Calculated properties

Q: What does r²SCAN give for Pd$_{5}$Si [No. 8]?
A: The principal EFG component V$_{zz}$ at the Si site is -3.24 ×10²¹ V/m² and the asymmetry parameter η of the Si EFG tensor is 0.60.

Q: What does r2SCAN+rVV10 give for BaYbCdSbP [Cmc21]?
A: The principal EFG component V$_{zz}$ at the Ba site is 3.37 ×10²¹ V/m², the asymmetry parameter η of the Ba EFG tensor is 0.38, the magnitude of C$_{Q}$(Ba) is 19.2 MHz, the highest zero-field quadrupole resonance frequency of the Ba nuclei is 9.85 MHz, the principal EFG component V$_{zz}$ at the Cd site is 6.01 ×10²¹ V/m² and the asymmetry parameter η of the Cd EFG tensor is 0.47.

Q: What does r2SCAN+rVV10 give for C6H12N6O10Zn [P-1]?
A: The principal EFG component V$_{zz}$ at the Zn site is -6.13 ×10²¹ V/m², the asymmetry parameter η of the Zn EFG tensor is 0.02, the magnitude of C$_{Q}$(Zn) is 18.1 MHz and the highest zero-field quadrupole resonance frequency of the Zn nuclei is 5.42 MHz.

Q: What does r²SCAN give for Y$_{2}$CuGa$_{12}$ [No. 125]?
A: The principal EFG component V$_{zz}$ at the Y site is 1.40 ×10²¹ V/m², the asymmetry parameter η of the Y EFG tensor is 0.80, the principal EFG component V$_{zz}$ at the Cu site is 1.61 ×10²¹ V/m², the asymmetry parameter η of the Cu EFG tensor is 0.00, the magnitude of C$_{Q}$(Cu) is 8.59 MHz and the highest zero-field quadrupole resonance frequency of the Cu nuclei is 4.29 MHz.